Computed values

At the r2SCAN level, Sr2Ag2Al (C2/m, no. 12) shows a zz component of the Al electric-field-gradient tensor in its principal axis system of 1.38 ×10²¹ V/m², an asymmetry parameter of the electric field gradient at Al of 0.59, an Al quadrupolar coupling constant CQ (absolute value) of 4.89 MHz and a position of the highest-frequency peak in the aluminum NQR spectrum of 1.38 MHz.
According to r2SCAN, Ca3RhIn3Ge2 (P-62m, no. 189) has a zz component of the In electric-field-gradient tensor in its principal axis system of -9.06 ×10²¹ V/m², an asymmetry parameter of the electric field gradient at In of 0.40, an In quadrupolar coupling constant CQ (absolute value) of 169 MHz, a position of the highest-frequency peak in the indium NQR spectrum of 27.8 MHz, a zz component of the Ge electric-field-gradient tensor in its principal axis system of -14.7 ×10²¹ V/m² and an asymmetry parameter of the electric field gradient at Ge of 0.00.
At the r2SCAN level, VCrC (P2_1/c, no. 14) shows a zz component of the V electric-field-gradient tensor in its principal axis system of -5.43 ×10²¹ V/m², an asymmetry parameter of the electric field gradient at V of 0.79, a V quadrupolar coupling constant CQ (absolute value) of 6.82 MHz, a position of the highest-frequency peak in the vanadium NQR spectrum of 1.36 MHz, a zz component of the Cr electric-field-gradient tensor in its principal axis system of -3.04 ×10²¹ V/m² and an asymmetry parameter of the electric field gradient at Cr of 0.49.
At the r²SCAN+rVV10 level, C12H12BIN2O3 (P-1, no. 2) shows a zz component of the B electric-field-gradient tensor in its principal axis system of 3.06 ×10²¹ V/m², an asymmetry parameter of the electric field gradient at B of 0.31, a B quadrupolar coupling constant CQ (absolute value) of 3.01 MHz, a position of the highest-frequency peak in the boron NQR spectrum of 1.53 MHz, a zz component of the I electric-field-gradient tensor in its principal axis system of 105 ×10²¹ V/m² and an asymmetry parameter of the electric field gradient at I of 0.06.
At the r2SCAN level, BaFeIrP2 (I-4m2, no. 119) shows a zz component of the Ba electric-field-gradient tensor in its principal axis system of -9.39 ×10²¹ V/m², an asymmetry parameter of the electric field gradient at Ba of 0.10, a Ba quadrupolar coupling constant CQ (absolute value) of 53.6 MHz, a position of the highest-frequency peak in the barium NQR spectrum of 26.8 MHz, a zz component of the Fe electric-field-gradient tensor in its principal axis system of 3.06 ×10²¹ V/m² and an asymmetry parameter of the electric field gradient at Fe of 0.43.
At the r2SCAN level, BaNiIO6 (P312) shows a zz component of the O electric-field-gradient tensor in its principal axis system of 13.6 ×10²¹ V/m², an asymmetry parameter of the electric field gradient at O of 0.45, an O quadrupolar coupling constant CQ (absolute value) of 8.44 MHz and a position of the highest-frequency peak in the oxygen NQR spectrum of 2.44 MHz.
At the r2SCAN level, MgMnB4 (P6/mmm) shows a zz component of the Mg electric-field-gradient tensor in its principal axis system of 0.05 ×10²¹ V/m², an asymmetry parameter of the electric field gradient at Mg of 0.00, a Mg quadrupolar coupling constant CQ (absolute value) of 0.219 MHz, a position of the highest-frequency peak in the magnesium NQR spectrum of 0.066 MHz, a zz component of the Mn electric-field-gradient tensor in its principal axis system of 2.22 ×10²¹ V/m² and an asymmetry parameter of the electric field gradient at Mn of 0.00.
At the r²SCAN+rVV10 level, C14H7NaO8 (P-1, no. 2) shows a zz component of the Na electric-field-gradient tensor in its principal axis system of -1.14 ×10²¹ V/m², an asymmetry parameter of the electric field gradient at Na of 0.69, a Na quadrupolar coupling constant CQ (absolute value) of 2.86 MHz and a position of the highest-frequency peak in the sodium NQR spectrum of 1.54 MHz.
According to r2SCAN, Ac2Pd2Au (Cmmm, no. 65) has a zz component of the Ac electric-field-gradient tensor in its principal axis system of 17.0 ×10²¹ V/m², an asymmetry parameter of the electric field gradient at Ac of 0.47, a zz component of the Pd electric-field-gradient tensor in its principal axis system of 13.4 ×10²¹ V/m², an asymmetry parameter of the electric field gradient at Pd of 0.93, a Pd quadrupolar coupling constant CQ (absolute value) of 213 MHz and a position of the highest-frequency peak in the palladium NQR spectrum of 57.0 MHz.
According to r2SCAN, Y2ScCu4Ge2Si2 (Immm, no. 71) has a zz component of the Cu electric-field-gradient tensor in its principal axis system of -2.17 ×10²¹ V/m², an asymmetry parameter of the electric field gradient at Cu of 0.57, a Cu quadrupolar coupling constant CQ (absolute value) of 11.5 MHz, a position of the highest-frequency peak in the copper NQR spectrum of 6.07 MHz, a zz component of the Ge electric-field-gradient tensor in its principal axis system of 9.49 ×10²¹ V/m² and an asymmetry parameter of the electric field gradient at Ge of 0.50.
According to r2SCAN, Ti2MoRh (P4/mmm, no. 123) has a zz component of the Ti electric-field-gradient tensor in its principal axis system of 0.12 ×10²¹ V/m², an asymmetry parameter of the electric field gradient at Ti of 0.00, a Ti quadrupolar coupling constant CQ (absolute value) of 0.729 MHz, a position of the highest-frequency peak in the titanium NQR spectrum of 0.156 MHz, a zz component of the Mo electric-field-gradient tensor in its principal axis system of 8.51 ×10²¹ V/m² and an asymmetry parameter of the electric field gradient at Mo of 0.00.
At the r²SCAN+rVV10 level, C13H17ClN2O3S (P-1, no. 2) shows a zz component of the S electric-field-gradient tensor in its principal axis system of 20.8 ×10²¹ V/m², an asymmetry parameter of the electric field gradient at S of 0.72, a S quadrupolar coupling constant CQ (absolute value) of 34.8 MHz, a position of the highest-frequency peak in the sulfur NQR spectrum of 18.9 MHz, a zz component of the Cl electric-field-gradient tensor in its principal axis system of 32.8 ×10²¹ V/m² and an asymmetry parameter of the electric field gradient at Cl of 0.03.
According to r2SCAN, Sc4PdCuGa2 (R-3m, no. 166) has a zz component of the Pd electric-field-gradient tensor in its principal axis system of 0.10 ×10²¹ V/m², an asymmetry parameter of the electric field gradient at Pd of 0.00, a Pd quadrupolar coupling constant CQ (absolute value) of 1.55 MHz, a position of the highest-frequency peak in the palladium NQR spectrum of 0.466 MHz, a zz component of the Cu electric-field-gradient tensor in its principal axis system of -0.20 ×10²¹ V/m² and an asymmetry parameter of the electric field gradient at Cu of 0.00.
According to r²SCAN+rVV10, C6H16N2O6P2Pb (C2/c) has a zz component of the P electric-field-gradient tensor in its principal axis system of 3.37 ×10²¹ V/m² and an asymmetry parameter of the electric field gradient at P of 0.61.
At the r²SCAN+rVV10 level, CaY2Se2S2 (P2/m, no. 10) shows a zz component of the S electric-field-gradient tensor in its principal axis system of -1.65 ×10²¹ V/m², an asymmetry parameter of the electric field gradient at S of 0.71, a S quadrupolar coupling constant CQ (absolute value) of 2.77 MHz and a position of the highest-frequency peak in the sulfur NQR spectrum of 1.50 MHz.
At the r²SCAN+rVV10 level, Na2BeBr4 (Pnma, no. 62) shows a zz component of the Be electric-field-gradient tensor in its principal axis system of -0.042 ×10²¹ V/m², an asymmetry parameter of the electric field gradient at Be of 0.25, a Be quadrupolar coupling constant CQ (absolute value) of 0.054 MHz and a position of the highest-frequency peak in the beryllium NQR spectrum of 0.027 MHz.